r2SCAN meta-GGA run on SnNb₃S₆ (P6₃22, #182) finished: ε1 at 633 nm = 15, imaginary permittivity ε″ at 633 nm = 8.6
r2SCAN meta-GGA run on Ti₃Au₄In (P4/mmm, #123) finished: ε1 at 633 nm = -3.4, imaginary permittivity ε″ at 633 nm = 17
r2SCAN meta-GGA run on ScNi3 (P63/mmc) finished: ε1 at 633 nm = -4.4, imaginary permittivity ε″ at 633 nm = 31
r2SCAN meta-GGA run on Sr2GaSi (P21/m) finished: ε1 at 633 nm = 7.9, imaginary permittivity ε″ at 633 nm = 16